{"formula": "Ga2AmCl8", "sg": "P2/c", "xc": "r2SCAN+rVV10", "average partial charge on gallium by Bader partitioning [e]": 1.65, "average partial charge on americium by Bader partitioning [e]": 1.59, "average partial charge on chlorine by Bader partitioning [e]": -0.61}
{"formula": "Pt₂AuAl₂", "sg": "P4/mbm", "xc": "r²SCAN", "average partial charge on platinum by Bader partitioning [e]": -2.03, "average partial charge on gold by Bader partitioning [e]": -0.26, "average partial charge on aluminum by Bader partitioning [e]": 2.16}
{"formula": "Ni₃ZnSi₂", "sg": "P6/mmm", "xc": "r²SCAN", "average partial charge on nickel by Bader partitioning [e]": -0.43, "average partial charge on zinc by Bader partitioning [e]": 0.43, "average partial charge on silicon by Bader partitioning [e]": 0.44}
{"formula": "CaNiCu", "sg": "Cm", "xc": "r²SCAN", "average partial charge on calcium by Bader partitioning [e]": 1.33, "average partial charge on nickel by Bader partitioning [e]": -0.73, "average partial charge on copper by Bader partitioning [e]": -0.60}
{"formula": "FrUZrTe₅", "sg": "Pmma", "xc": "r2SCAN+rVV10", "average partial charge on francium by Bader partitioning [e]": 0.80, "average partial charge on uranium by Bader partitioning [e]": 1.72, "average partial charge on zirconium by Bader partitioning [e]": 1.60, "average partial charge on tellurium by Bader partitioning [e]": -0.82}
{"formula": "V(SO₄)F₃", "sg": "Pbcn", "xc": "r2SCAN+rVV10", "average partial charge on vanadium by Bader partitioning [e]": 2.51, "average partial charge on sulfur by Bader partitioning [e]": 3.98, "average partial charge on oxygen by Bader partitioning [e]": -1.22, "average partial charge on fluorine by Bader partitioning [e]": -0.54}
{"formula": "C₁₆H₂₈N₁₀O₁₀Zn", "sg": "P1̄", "xc": "r2SCAN+rVV10", "average partial charge on zinc by Bader partitioning [e]": 1.42, "average partial charge on carbon by Bader partitioning [e]": 0.65, "average partial charge on oxygen by Bader partitioning [e]": -1.28, "average partial charge on nitrogen by Bader partitioning [e]": -0.86, "average partial charge on hydrogen by Bader partitioning [e]": 0.34}
{"formula": "Sc₅HfPd₄", "sg": "P4/mmm", "xc": "r²SCAN", "average partial charge on scandium by Bader partitioning [e]": 1.50, "average partial charge on hafnium by Bader partitioning [e]": -0.97, "average partial charge on palladium by Bader partitioning [e]": -1.63}
{"formula": "BaPd5P3", "sg": "Cmcm", "xc": "r²SCAN", "average partial charge on barium by Bader partitioning [e]": 1.34, "average partial charge on palladium by Bader partitioning [e]": -0.10, "average partial charge on phosphorus by Bader partitioning [e]": -0.28}
{"formula": "Zn₂Al₅", "sg": "C2/c", "xc": "r²SCAN", "average partial charge on zinc by Bader partitioning [e]": -0.53, "average partial charge on aluminum by Bader partitioning [e]": 0.21}
{"formula": "Zr₃RhAu₂Al₃", "sg": "P6̄2m", "xc": "r²SCAN", "average partial charge on zirconium by Bader partitioning [e]": 1.67, "average partial charge on rhodium by Bader partitioning [e]": -3.56, "average partial charge on gold by Bader partitioning [e]": -2.88, "average partial charge on aluminum by Bader partitioning [e]": 1.43}
{"formula": "MoCr₂Ni₉", "sg": "P4/mmm", "xc": "r²SCAN", "average partial charge on molybdenum by Bader partitioning [e]": 0.78, "average partial charge on chromium by Bader partitioning [e]": 0.83, "average partial charge on nickel by Bader partitioning [e]": -0.27}
{"formula": "KLi₆RhO₆", "sg": "R3̄m", "xc": "r²SCAN", "average partial charge on potassium by Bader partitioning [e]": 0.81, "average partial charge on lithium by Bader partitioning [e]": 0.88, "average partial charge on rhodium by Bader partitioning [e]": 1.79, "average partial charge on oxygen by Bader partitioning [e]": -1.31}
{"formula": "HfTiSb", "sg": "P4/nmm", "xc": "r²SCAN", "average partial charge on hafnium by Bader partitioning [e]": 1.18, "average partial charge on titanium by Bader partitioning [e]": 0.74, "average partial charge on antimony by Bader partitioning [e]": -1.92}
{"formula": "YAg₃Al₂", "sg": "Cmmm", "xc": "r²SCAN", "average partial charge on yttrium by Bader partitioning [e]": 1.73, "average partial charge on silver by Bader partitioning [e]": -1.07, "average partial charge on aluminum by Bader partitioning [e]": 0.73}
{"formula": "TaNb₂C₃", "sg": "C2/m", "xc": "r²SCAN", "average partial charge on tantalum by Bader partitioning [e]": 2.04, "average partial charge on niobium by Bader partitioning [e]": 1.83, "average partial charge on carbon by Bader partitioning [e]": -1.90}